{"compound": "SnSi3", "space_group": "Imm2", "method": "Hartree-Fock+SOC", "unit cell volume [Å³]": 387.6, "number of formula units Z": 4}
{"compound": "ZrPt2SSe5", "space_group": "Cm", "method": "r2SCAN+D3(BJ)", "unit cell volume [Å³]": 402.6, "number of atoms in the cell": 18, "volume per atom [Å³]": 22.37}
{"compound": "HfTi2Ag3", "space_group": "P4/mmm", "method": "DFT-PBEsol", "unit cell volume (Z = 1) [Å³]": 102.3}
{"compound": "NiAs-type chromium monotelluride", "method": "DFT-r2SCAN", "unit cell volume [Å³]": 95.00, "number of formula units Z": 2}
{"compound": "Ni2CuSb", "space_group": "Fm-3m", "method": "SevenNet-l3i5 (machine-learned potential)", "unit cell volume (Z = 4) [Å³]": 213.1}
{"compound": "LaCe2UO8", "space_group": "Pmmm", "method": "r2SCAN+U", "unit cell volume [Å³]": 164.9, "number of atoms in the cell": 12}
{"compound": "Cu2HgGeS2Se2", "space_group": "C2", "method": "DFT-HSE06", "unit cell volume (16 atoms) [Å³]": 348.1}
{"compound": "CoPt2AgAl4", "space_group": "Pmmm", "method": "MACE-MPA-0 (machine-learned potential)", "unit cell volume (Z = 1) [Å³]": 113.7}
{"compound": "Zn3Se2Te", "space_group": "P3m1", "method": "r2SCAN-L", "unit cell volume (12 atoms) [Å³]": 298.6}
{"compound": "Ga4AsSb3", "space_group": "P-4m2", "method": "PET-MAD-S 1.6 (machine-learned potential)", "unit cell volume [Å³]": 218.6, "number of formula units Z": 1, "volume per atom [Å³]": 27.32}
{"compound": "SnCrO3", "space_group": "P21/m", "method": "PBE+U", "unit cell volume (Z = 4) [Å³]": 232.2}
{"compound": "Mo2SiGe", "space_group": "Cmmm", "method": "OFR2", "unit cell volume [Å³]": 118.0, "number of formula units Z": 2}